Calculated properties

| formula | space group | functional | optimised power factor S²σ for hole doping (directional mean, model calibrated on full matrix elements) [μW/(cm K²)] |
|---|---|---|---|
| 3C-GaP | - | a model fitted to full electron-phonon transport (PBEsol, on bands fitted to HSE06's, with spin-orbit coupling) | 27 |
| ordered ZnSn0.5Si0.5P2 | #82 | a model fitted to full electron-phonon transport (PBEsol, on bands fitted to HSE06's, with spin-orbit coupling) | 23 |